DFT results

crystal, space group, method, conventional cell volume [Å³], number of atoms in the cell, volume per atom [Å³]
intermetallic Li2PtCd, F-43m, PBE, 259.8, 16, 16.24